DFT results

WPd2Ag (P4/mmm) / HSE / cell volume per atom 15.5 Å³/atom
IrAlO4 (#109), at 10 GPa / DFT-LDA / cell volume per atom 9.2 Å³/atom